DFT results

perovskite rubidium cobalt trifluoride
functional: rVV10
remark: the highest polar mode's
zone-centre transverse optical phonon frequency: 374 cm^-1